Calculations on rhombohedral Co8Y3Zr [R3m] with r2SCAN yield a formation energy of -0.10 eV per atom.
Calculations on a lead antisite on the selenium site in rock-salt lead monoselenide [Fm-3m] (in the growth limit that most favours this defect) with r2SCAN+rVV10 with HSE06 band edges (remark: further charges may be stable) yield a formation energy with Fermi level in mid gap of 1.86 eV.
With r2SCAN, we obtain for hexagonal CuDy3S7Si [P63] a field gradient Vzz (Cu) of 9.20 ×10²¹ V/m², a field gradient's asymmetry (Cu) of 0.00, a quadrupole coupling size (Cu) of 49.0 MHz, a highest NQR line (Cu) of 24.5 MHz, a field gradient Vzz (Si) of -0.91 ×10²¹ V/m² and a field gradient's asymmetry (Si) of 0.00.
With r2SCAN shifted to the HSE06 gap, we obtain for monoclinic GeN3P [P21] a refractive index at 589 nm (along a) of 2.02, a refractive index at 589 nm (along b) of 2.03 and a refractive index at 589 nm (perpendicular to the ab plane) of 2.13.
Calculations on trigonal Ba3O9PdTe2 [P-3m1] with r2SCAN yield a bulk modulus of 125 GPa.
Calculations on rock-salt caesium chloride with HSE06 yield an electronic permittivity of 2.34, a refractive index of 1.53, a birefringence of 0.000, a reflectance below the gap of 0.044 and an electronic polarisability of 6.10 Å³ per formula unit. As measured, it has a refractive index of 1.534 (at 589 nm, 6-coordinate polymorph). As measured, CsCl (Pm-3m) has an electronic permittivity of 2.67 (low temperature).
Calculations on an oxygen antisite on the nitrogen site in hexagonal sodium hydrogen phosphoramidate [P63] with r2SCAN with HSE06 band edges yield a transition level above valence band (+1/-1) of 3.80 eV and a transition level below conduction band (+1/-1) of 3.27 eV.
With r2SCAN, we obtain for trigonal NpO6SrZr [P-31c] an energy above hull of 82 meV/atom, a cohesive energy of 6.56 eV/atom, a density of 6.01 g/cm³ and a formation energy with spin-orbit coupling of -3.382 eV/atom.
Calculations on Lu2CdSe4 [Fd-3m] with r2SCAN+rVV10 yield a shear modulus of 20 GPa and a Young's modulus of 55 GPa.
Calculations on monoclinic CuNiRh6 [C2/m] with r2SCAN yield a formation energy of 0.02 eV per atom.
Calculations on monoclinic C12H10FN3O [P21] with r2SCAN+rVV10 shifted to the HSE06 gap yield an onset of direct absorption at 1 per μm of 3.03 eV, a calculated onset above band gap of 0.11 eV, an onset of direct absorption at 10 per μm of 3.03 eV and a direct absorption at 589 nm of 0.00 per μm.
Calculations on amorphous Fe74Si16Ta10 with r2SCAN (remark: a learned potential made the glass) yield a density of 8.50 g/cm³.
Calculations on tetragonal H2SeSr2 [I4/mmm] with PET-MAD-S 1.6+D3(BJ) (machine-learned potential) yield a bulk modulus of 43 GPa.
Calculations on monoclinic ordered MgSe0.75Te0.25 [Cm] with LMBJ yield a calculated smallest direct gap of 3.212 eV.
Calculations on monoclinic AgO7ScV2 [C2] with r2SCAN (remark: signs depend on the cell's orientation) yield a second-harmonic coefficient (d14) of 4.90 pm/V, a second-harmonic coefficient (d22) of -4.62 pm/V, a second-harmonic coefficient (d23) of 1.43 pm/V and a second-harmonic coefficient (d16) of -0.82 pm/V.
With r2SCAN shifted to the HSE06 gap, we obtain for tetragonal InMgO4Rh [P4122] a refractive index at long wavelengths of 2.07, an electronic permittivity of 4.29, a refractive index at 589 nm of 2.13, a birefringence at long wavelengths of 0.015, a birefringence at 589 nm of 0.019 and a Abbe number of 25.
With r2SCAN, we obtain for tetragonal iridium(IV) oxide [P42/mnm] a shear modulus of 109 GPa, a Young's modulus of 291 GPa, a Poisson ratio of 0.34, a density of 11.7 g/cm³, a hydrostatic bulk modulus of 292 GPa and a universal anisotropy index of 3.4. In experiments on it, the density is 11.66 g/cm³ (tetragonal).
Calculations on BaPtGe3 [I4mm] with r2SCAN yield a root mean square Fermi speed of 0.78 ×10⁶ m/s, a coupling weighted logarithmic mean phonon energy of 14 meV, a coupling weighted root mean square phonon energy of 16 meV, a lambda times mean square phonon energy of 110 meV², a phonon energy below which half of lambda lies of 16 meV and a highest phonon energy of 28 meV.
With r2SCAN, we obtain for BaCaBiBr [R-3m] a formation energy of -1.71 eV per atom.
Calculations on Ag2Zn4Al5 [Pbam] with r2SCAN yield an interband ε2 (0.5 eV) of 235, an interband ε2 (0.75 eV) of 125, an interband ε2 (1 eV) of 75, an interband ε2 (1.25 eV) of 62, an interband ε2 (1.5 eV) of 45 and an interband ε2 (2 eV) of 21.
With r2SCAN, we obtain for rhombohedral AgBr3Mg [R-3] a hole mass (harmonic mean over directions) of 1.303 m_e.
Calculations on monoclinic NiPbZr2 [P21/m] (fixed Zr2NiGe cell) with MACE-MPA-0 (machine-learned potential) yield a lowest optical phonon at the zone centre (negative if imaginary) of 58.16 cm⁻¹.
Calculations on monoclinic As2GaLiO7 [C2] with r2SCAN yield an electron effective mass of 0.40 electron masses.
Calculations on triclinic FeLi3Ni3O8 [P-1] with r2SCAN+U yield a mean Bader charge (Li) of 0.91 e, a mean Bader charge (Ni) of 1.46 e, a mean Bader charge (Fe) of 1.90 e and a mean Bader charge (O) of -1.13 e.